Calculated properties

r²SCAN run on Cu₃MoS₄ in P4̄3m finished: net magnetic moment μ = 0.12 Bohr magnetons per atom
r²SCAN run on Y₄Fe₂Ga₅ in P2/m finished: net magnetic moment μ = 0.00 Bohr magnetons per atom
WC run on MnRuSn₄ in I422 finished: net magnetic moment μ = 0.49 Bohr magnetons per atom
r2SCAN+U run on K₂NiNp₃O₁₂ in P1̄ finished: net magnetic moment μ = 0.17 Bohr magnetons per atom
r2SCAN+U run on K₃NpO₂F₅ in I4₁/amd finished: net magnetic moment μ = 0.09 Bohr magnetons per atom
r2SCAN+rVV10 run on KIrS₂ in R3̄m finished: net magnetic moment μ = 0.00 Bohr magnetons per atom
r2SCAN+D4 run on C₁₄Cl₂F₈ in P2₁/c finished: net magnetic moment μ = 0.00 Bohr magnetons per atom
r²SCAN run on Y₃Sc₄Ga₄ in Immm finished: net magnetic moment μ = 0.00 Bohr magnetons per atom
r²SCAN run on LaCoP in I4₁md finished: net magnetic moment μ = 0.34 Bohr magnetons per atom
HSE06 run on grossite calcium dialuminate finished: net magnetic moment μ = 0.00 Bohr magnetons per atom
r2SCAN+rVV10 run on SrAuIn in Pnma finished: net magnetic moment μ = 0.00 Bohr magnetons per atom
r²SCAN run on EuAuP in P6₃/mmc finished: net magnetic moment μ = 2.34 Bohr magnetons per atom
PBEsol run on CeCu₂Pb₂ in I4/mmm finished: net magnetic moment μ = 0.19 Bohr magnetons per atom
r2SCAN+rVV10 run on RbZnP in P6₃/mmc finished: net magnetic moment μ = 0.00 Bohr magnetons per atom
r²SCAN run on RhPd₁₅Cu₄ in P4/mmm finished: net magnetic moment μ = 0.21 Bohr magnetons per atom
r²SCAN run on Ca₄PtPb₃ in P4/mmm finished: net magnetic moment μ = 0.00 Bohr magnetons per atom
r²SCAN run on scheelite-type BaWO4 in I41/a finished: net magnetic moment μ = 0.00 Bohr magnetons per atom
PBEsol run on Nb4VMn5 in P4/mmm, (110) surface, 4.2 Å film (remark: doubtful) finished: net magnetic moment μ = 0.45 Bohr magnetons per atom
r2SCAN+U run on Ag2CrO2 in P-3m1 finished: net magnetic moment μ = 0.57 Bohr magnetons per atom
r²SCAN run on GdCu₂Ge₂ in I4/mmm finished: net magnetic moment μ = 0.00 Bohr magnetons per atom
r2SCAN+rVV10 run on Cs2MnAuS4 in Amm2 finished: net magnetic moment μ = 0.00 Bohr magnetons per atom
r2SCAN+U run on ZrW₃O₈ in Pm3̄m finished: net magnetic moment μ = 0.50 Bohr magnetons per atom
r²SCAN run on Ba₃O in R3̄ finished: net magnetic moment μ = 0.27 Bohr magnetons per atom
r2SCAN+U+rVV10 run on Fr₂NaCrCl₆ in Fm3̄m finished: net magnetic moment μ = 0.00 Bohr magnetons per atom
r²SCAN run on Ta2NbFe9 in R-3m finished: net magnetic moment μ = 1.47 Bohr magnetons per atom
r2SCAN+rVV10 run on Cs₅GaAs₂ in R3̄m finished: net magnetic moment μ = 0.05 Bohr magnetons per atom
r²SCAN run on Fe₆RhIr in P4/mmm finished: net magnetic moment μ = 2.40 Bohr magnetons per atom
PBEsol+SOC run on CoNi₃ in R3̄m finished: net magnetic moment μ = 0.89 Bohr magnetons per atom [observed: Co0.25Ni0.75 (alloy, fcc, Fm-3m): saturation moment per atom = 0.876 μB (298 K)]
r2SCAN+rVV10 run on CoSb₂Te₅ in R3̄m finished: net magnetic moment μ = 0.00 Bohr magnetons per atom
PBEsol run on CaYCo in Cmcm, spins alternating (100) planes finished: net magnetic moment μ = 0.00 Bohr magnetons per atom
r²SCAN run on (100)-oriented Fe₂Pt₃ surface in Fdd2, 6.9 Å thin film finished: net magnetic moment μ = 1.56 Bohr magnetons per atom
r²SCAN run on YZrCo7 in R-3m finished: net magnetic moment μ = 1.12 Bohr magnetons per atom